Simulation summary

Calculations on TiGe2F8 in C2/m with r2SCAN+U+rVV10 yield a layer thickness z_max − z_min from atomic coordinates of 2.69 Å, a stacking period per layer in the parent crystal of 4.86 Å and a shortest interatomic distance between layers of 2.96 Å.
Calculations on Ga2CrTe4 in P-3m1 with r2SCAN+rVV10 yield a layer thickness z_max − z_min from atomic coordinates of 10.47 Å, a layer strain upon isolation from the bulk of 0.0 %, a stacking period per layer in the parent crystal of 13.87 Å and a shortest interatomic distance between layers of 4.13 Å.
With r2SCAN+rVV10, we obtain for CaCd2Br6 in C2/m a layer thickness z_max − z_min from atomic coordinates of 3.21 Å, a stacking period per layer in the parent crystal of 6.30 Å and a shortest interatomic distance between layers of 3.82 Å.